With rVV10, we obtain for AsP3O4F4 in P1 a cell volume (12 atoms) of 192.2 Å³ and a volume per atom of 16.01 Å³. With r2SCAN+rVV10, we obtain for Hf2P in P-62m a cell volume of 158.7 Å³ and a number of atoms in the cell of 9. Calculations on TlTaS3 in Pnma with BEEF-vdW yield a cell volume V (Z = 4) of 498.8 Å³. Calculations on AlSb7O19 in C2 with r²SCAN yield a unit cell volume of 1217 Å³ and a number of atoms in the cell of 108. With GGA-PBEsol, we obtain for Mg3Cd2ZnS6 in P3m1 a conventional cell volume (Z = 1) of 272.4 Å³. With GGA-PBEsol, we obtain for K2TaVO6 in Fm-3m a cell volume of 467.5 Å³ and a number of formula units Z of 4. With r2SCAN+rVV10, we obtain for Na2P2O3S3 in P1 a unit cell volume (10 atoms) of 192.4 Å³. With r2SCAN+rVV10, we obtain for WO3(N2O4) in P1 a conventional cell volume of 1041 Å³ and a number of formula units Z of 8. With r2SCAN+U, we obtain for rhombohedral perovskite LaGaO3 a unit-cell volume (hexagonal axes, 30 atoms) of 353.7 Å³ and a volume per atom of 11.79 Å³. Calculations on Ba6TeSe3Cl2 in C2/m with r2SCAN+rVV10 yield a volume of the unit cell (24 atoms) of 855.6 Å³. Calculations on MgGeP2 in I-42d with MACE-MPA-0 (machine-learned potential) yield a unit cell volume (16 atoms) of 357.1 Å³ and a volume per atom of 22.32 Å³. With LDA, we obtain for In2PN in P-4m2 a unit cell volume of 78.09 Å³ and a number of atoms in the cell of 4.